Calculated properties

r2SCAN+rVV10 shifted to the HSE06 gap predicts that C₃H₆N₁₀O (#14) has a calculated onset above band gap of 0.08 eV, an onset of direct absorption at 10 per μm of 2.63 eV, a direct absorption at 589 nm of 0.00 per μm and an efficiency of an ideal solar cell 0.5 μm thick by direct absorption of 14.8 %.
r2SCAN shifted to the HSE06 gap predicts that Ba₂Cu₂NpS₅ (#12) has a refractive index at long wavelengths of 2.56, an electronic permittivity of 6.56, a refractive index at 589 nm of 2.98, a birefringence at long wavelengths of 0.246, a birefringence at 589 nm of 0.527 and an onset of direct absorption at 1 per μm of 1.94 eV.
DFT (r2SCAN) predicts that La2Pd3Al9 (Cmcm) has a unscreened plasma energy of free electrons of 2.19 eV, a least unscreened plasma energy over polarisations of 1.80 eV, a lowest plasmon of 14.62 eV, a sunlight absorbed by an opaque piece of 43 %, a daylight through a 10 nm film of 16 % and a width of hyperbolic range of 0.00 eV.
DFT (r2SCAN) gives Sr₁₅Pd₅O₂₄ (#5) a formation energy of -2.3 eV per atom.
DFT (r2SCAN) gives CaBe₂Ge₂ (#129) a states at the Fermi level per eV per atom of its element (Ca 3d) of 0.082, a states at the Fermi level per eV per atom of its element (Ge 4s) of 0.031 and a states at the Fermi level per eV per atom of its element (Ge 4p) of 0.19.
DFT (r2SCAN) gives CdIrAsO₆ (#163) a sizes of spin moments (with spin-orbit coupling, Ir) of 0.70 μB.
DFT (r2SCAN) gives EuCu₅In (#166) a field gradient Vzz (In) of -3.66 ×10²¹ V/m², a field gradient's asymmetry (In) of 0.07, a quadrupole coupling size (In) of 68.4 MHz and a highest NQR line (In) of 11.4 MHz.
HSE06 with spin-orbit coupling predicts that Bi₂Ge₃O₉ (#176) has a calculated band gap of 4.4 eV.
r2SCAN+rVV10 predicts that CaGaAlSe₄ (#125) has a rms displacement at 298 K (Se, c) of 0.095 Å and a rms displacement at 298 K (Se, perpendicular to c) of 0.108 Å.
r2SCAN+rVV10 predicts that Y₈ZnAs₃Te₄ (#166) has a plasma frequency of 2.41 eV, a rms Fermi velocity of 5.25 ×10⁵ m/s, a resistivity times mean free path of 45.7 ×10⁻¹⁶ Ω m², a lowest plasma frequency of 2.40 eV, a highest plasma frequency of 2.41 eV and a resistivity times mean free path along best axis of 44.3 ×10⁻¹⁶ Ω m².
r2SCAN+rVV10 gives K₂TlAgBr₅ (#36) a mean Bader charge (K) of 0.85 e, a mean Bader charge (Tl) of 0.85 e, a mean Bader charge (Ag) of 0.48 e and a mean Bader charge (Br) of -0.61 e.
DFT (r2SCAN) predicts that LiSrBO₃ (#14) has an energy above hull of 0.0 meV/atom, a cohesive energy of 5.87 eV/atom and a density of 3.63 g/cm³.